Simulation summary

- MnCdTe₂ (P-3m1, trigonal): RPBE unit cell volume 113.7 Å³, number of formula units Z 1
- MgCd₂Zn₃S₃Se₃ (P31m, trigonal): PBE+D3(BJ)+U unit cell volume 276.5 Å³, number of atoms in the cell 12
- Ti15CrC8 (R3m): PBEsol unit cell volume (hexagonal axes, 72 atoms) 920.2 Å³
- HgHfNSb (P3m1, trigonal): PBE (remark: doubtful) unit cell volume (4 atoms) 102.1 Å³
- FeTeSe (Pmn2₁, orthorhombic): MACE-MPA-0 (machine-learned potential) unit cell volume 112.0 Å³, number of formula units Z 2
- Ba₂ZrGeO₆ (I4/mmm, tetragonal): N12 unit cell volume (Z = 2) 259.0 Å³
- Sr₂PdF₆ (Cmce, orthorhombic): r2SCAN unit cell volume (Z = 4) 559.1 Å³, volume per atom 15.53 Å³
- RbTl(BF₄)₂ (R-3m, rhombohedral): r2SCAN unit cell volume (hexagonal axes) 562.7 Å³, number of formula units Z 3
- W₂Se₃Te (C2/m, monoclinic): rev-vdW-DF2 unit cell volume 524.3 Å³, number of formula units Z 4
- tetragonal scheelite BiVO₄ (I4₁/a, tetragonal): r2SCAN+rVV10 unit cell volume (24 atoms) 301.7 Å³, volume per atom 12.57 Å³
- YbSc₄O₆ (Cmcm, orthorhombic): PBEsol unit cell volume (Z = 4) 498.1 Å³
- PdSO₃ (P2₁/m, monoclinic): r2SCAN+rVV10 unit cell volume 139.4 Å³, number of formula units Z 2, volume per atom 13.94 Å³
- ScSb₃Se₄Te₂ (Pm, monoclinic): vdW-DF3-opt1 unit cell volume (Z = 1) 278.1 Å³, volume per atom 27.81 Å³
- Ag5PdSn2 (Pmm2): LDA unit cell volume 136.8 Å³, number of formula units Z 1, volume per atom 17.10 Å³
- MgLaAgGe₂ (F222, orthorhombic): PBEsol unit cell volume (Z = 4) 417.7 Å³
- TaTi₃Zn₂Si₂ (Cmcm, orthorhombic): PBEsol unit cell volume (32 atoms) 467.7 Å³
- CuTa₃S₆ (P6₃22, hexagonal): r2SCAN+rVV10 unit cell volume 349.8 Å³, number of atoms in the cell 20, volume per atom 17.49 Å³
- OsPBr (P2₁/c, monoclinic): r2SCAN+rVV10 unit cell volume (Z = 8) 465.4 Å³
- Pt: PBEsol unit cell volume (4 atoms) 60.21 Å³
- WCI₂ (Imm2, orthorhombic): r2SCAN+rVV10 unit cell volume 209.1 Å³, number of formula units Z 2
- TaHf₇N₄ (P3m1, trigonal): PBEsol unit cell volume 178.8 Å³, number of atoms in the cell 12
- In₄SeS₃ (P1, triclinic): rev-vdW-DF2 unit cell volume (8 atoms) 196.0 Å³
- 9R-BaRuO₃ (R-3m, rhombohedral): r2SCAN unit cell volume (hexagonal axes) 621.5 Å³, number of formula units Z 9
- Ba₂Ag₄Sn₃Bi (P-4m2, tetragonal): r2SCAN unit cell volume (Z = 1) 275.4 Å³